DFT results

Task: estimate the GGA-PBEsol result for CePd₂Al₃In₅ [Cm, monoclinic] (biaxial ε_∥ = -1.5%, (100) plane).
Answer: maximum first-shell bond length around aluminum 3.001 Å and out-of-plane strain normal to (100) 1.782 %